DFT results

[DFT (r2SCAN)] MgAuGa2 (Cmcm): 5d orbital population per Au atom (occupied states) = 9.5, occupied Au 5d band centre relative to EF = -5.87 eV, 4s orbital population per Ga atom (occupied states) = 1.3, occupied Ga 4s band centre relative to EF = -6.72 eV, 4p orbital population per Ga atom (occupied states) = 2.6, occupied Ga 4p band centre relative to EF = -3.83 eV